Compound & Symmetry & Method & Result \\
\hline
zirconium platinum silicide (Zr$_4$PtSi$_4$) & C2/m & r²SCAN & ρ$_{ph}$(300 K) along the best-conducting direction (r2SCAN) 30.57 uOhm cm; r2SCAN electrical resistivity anisotropy ratio (max/min) 1.87; ρ$_{ph}$(77 K) from Ziman's formula with r2SCAN 5.24 uOhm cm; r2SCAN phonon-limited TCR at room temperature 0.387 % per K; τ$_{Drude}$ (300 K, r2SCAN) 11.3 fs; Drude plasma frequency calculated with r2SCAN 3.23 eV \\
intermetallic Lu$_3$MgCu$_4$Sn$_4$ & P-43m & r²SCAN & ρ$_{ph}$(300 K) along the best-conducting direction (r2SCAN) 27.66 uOhm cm; r2SCAN electrical resistivity anisotropy ratio (max/min) 1.00; ρ$_{ph}$(77 K) from Ziman's formula with r2SCAN 4.59 uOhm cm; r2SCAN phonon-limited TCR at room temperature 0.357 % per K; τ$_{Drude}$ (300 K, r2SCAN) 18.7 fs; Drude plasma frequency calculated with r2SCAN 3.08 eV \\
samarium palladium phosphide (Sm$_2$PdP$_2$) & P6$_3$/mmc & r²SCAN & ρ$_{ph}$(300 K) along the best-conducting direction (r2SCAN) 41.96 uOhm cm \\
intermetallic TaCo$_2$Al$_5$ & I4/mmm & r²SCAN & ρ$_{ph}$(300 K) along the best-conducting direction (r2SCAN) 14.32 uOhm cm; r2SCAN electrical resistivity anisotropy ratio (max/min) 1.26; ρ$_{ph}$(77 K) from Ziman's formula with r2SCAN 1.52 uOhm cm; r2SCAN phonon-limited TCR at room temperature 0.410 % per K; τ$_{Drude}$ (300 K, r2SCAN) 88.6 fs; Drude plasma frequency calculated with r2SCAN 1.82 eV \\